OsAgTlCl6 (#5)
functional: r²SCAN+rVV10
magnitude of the Os spin magnetic moment with spin-orbit coupling: 1.04 μB

strontium zinc oxide (#166)
functional: r²SCAN
B/G: 4.74
P-wave velocity VP: 4.52 km s⁻¹
S-wave velocity VS: 1.84 km s⁻¹
Debye sound velocity vD: 2.08 km s⁻¹
Debye temp.: 233 K
theoretical minimum κL: 0.65 W/(m K)

scacchite (manganese(II) chloride)
functional: r²SCAN+U+rVV10
EFG tensor eigenvalue Vzz for Mn: 0.84 ×10²¹ V/m²
EFG asymmetry (Mn): 0.00
Mn quadrupolar coupling magnitude: 6.68 MHz
highest zero-field quadrupole resonance frequency of the Mn nuclei: 2.00 MHz
EFG tensor eigenvalue Vzz for Cl: -2.33 ×10²¹ V/m²
EFG asymmetry (Cl): 0.00

ZnMgSe2 (#115), antisite magnesium on the zinc sublattice, Δμ at the growth limit of lowest defect ΔHf
functional: r²SCAN+rVV10 with HSE06 band edges
defect formation energy at the valence band maximum (q = +2): 0.81 eV
defect formation energy at the valence band maximum (q = 0): -0.01 eV

Cu6CeO8Br (#225)
functional: HSE
computed bandgap Eg for a single spin orientation: 2.71 eV

Ni2GeSi (P21/m), (001) surface, 17.0 Å film
functional: GGA-PBEsol
computed Eg: 0.00 eV

Sc8CP3Se3 (R-3m)
functional: r²SCAN
elastic stiffness constant C11: 166 GPa
elastic stiffness constant C12: 41.9 GPa
elastic stiffness constant C13: 49.9 GPa
elastic stiffness constant C33: 142 GPa
elastic stiffness constant C44: 65.8 GPa
elastic stiffness constant C14: -14.8 GPa

AgGaS2 (R3m)
functional: LDA
ΔE relative to P3m1: 43.23 meV/atom